Q: What does MACE-MPA-0 (machine-learned potential) give for Sn₂FeNiSm (space group I-4m2)?
A: The unit-cell volume is 205.7 Å³ and the number of formula units Z is 2.